Computed values

1. tetragonal NbSc$_{2}$Zn (space group P4/mmm): PBEsol unit-cell volume 75.35 Å³, number of formula units Z 1
2. trigonal O$_{8}$Si$_{2}$SnTi (space group P3): PBE unit-cell volume (Z = 1) 234.3 Å³
3. hexagonal Na$_{2}$S$_{6}$TeV$_{3}$ (space group P$\bar{6}$2m): PBEsol unit-cell volume (Z = 1) 218.6 Å³
4. Y2CuZnBi2O2 (space group P-4m2): LDA unit-cell volume 150.7 Å³, number of atoms in the cell 8, volume per atom 18.84 Å³
5. Cd2SSe (space group P3m1): MACE-MPA-0 (machine-learned potential) unit-cell volume (4 atoms) 113.0 Å³
6. rhombohedral B$_{5}$W$_{3}$ (space group R32): r²SCAN unit-cell volume (hexagonal axes) 223.4 Å³, number of atoms in the cell 24
7. rhombohedral Mn$_{2}$O$_{3}$ (space group R$\bar{3}$): r²SCAN+U unit-cell volume (hexagonal axes) 308.1 Å³, number of atoms in the cell 30
8. trigonal Fe$_{5}$La$_{3}$O$_{14}$Zr (space group P321): PBE+U unit-cell volume 320.2 Å³, number of formula units Z 1
9. Ti2Al (space group I4/mcm): r²SCAN unit-cell volume 204.6 Å³, number of atoms in the cell 12, volume per atom 17.05 Å³
10. rhombohedral CaLa$_{2}$Ni$_{9}$ (space group R$\bar{3}$m): r²SCAN unit-cell volume (hexagonal axes, Z = 3) 531.0 Å³
11. monoclinic Al$_{2}$As$_{4}$W (space group Cm): r²SCAN+rVV10 unit-cell volume (Z = 22) 3114 Å³, volume per atom 20.22 Å³
12. trigonal GeS$_{3}$SeW (space group P3m1): rev-vdW-DF2 unit-cell volume (Z = 1) 118.0 Å³
13. cubic Ni$_{3}$S$_{4}$Zn (space group P$\bar{4}$3m): PET-OMat-S (machine-learned potential) unit-cell volume (Z = 1) 133.0 Å³
14. tetragonal Al$_{3}$FeRu$_{4}$ (space group P4/mmm): mBEEF unit-cell volume 103.2 Å³, number of atoms in the cell 8, volume per atom 12.90 Å³
15. rhombohedral AsCa$_{2}$PS$_{6}$ (space group R3): MACE-MPA-0+D3(BJ) (machine-learned potential) unit-cell volume (hexagonal axes) 689.0 Å³, number of formula units Z 3
16. trigonal CdSeTeZn (space group P3m1): SCAN+rVV10 unit-cell volume 224.9 Å³, number of formula units Z 2, volume per atom 28.12 Å³
17. orthorhombic CoNi$_{3}$Si$_{4}$V$_{4}$ (space group Pmm2): SevenNet-0 (machine-learned potential) unit-cell volume (12 atoms) 164.4 Å³, volume per atom 13.70 Å³
18. tetragonal AlO$_{5}$Zn$_{4}$ (space group I$\bar{4}$): r²SCAN unit-cell volume (Z = 2) 235.4 Å³, volume per atom 11.77 Å³
19. FeCu2Pt2Pd4 (space group Imm2): PET-OMat-S (machine-learned potential) unit-cell volume (18 atoms) 259.2 Å³
20. rhombohedral Sb$_{3}$ScSe$_{6}$ (space group R3m): r²SCAN+D3(BJ) unit-cell volume (hexagonal axes) 790.1 Å³, number of atoms in the cell 30, volume per atom 26.34 Å³
21. monoclinic RuPtNi2Si4 (space group Pm): MACE-MPA-0 (machine-learned potential) unit-cell volume (8 atoms) 107.7 Å³, volume per atom 13.46 Å³
22. trigonal GeSe$_{4}$TeW$_{2}$ (space group P3): r²SCAN unit-cell volume (Z = 6) 1243 Å³
23. Zr2GeSiS2 (space group P-4m2): PBEsol unit-cell volume 101.4 Å³, number of atoms in the cell 6, volume per atom 16.91 Å³
24. monoclinic AsP$_{15}$Pd$_{48}$ (space group Cm): r²SCAN unit-cell volume 1884 Å³, number of formula units Z 2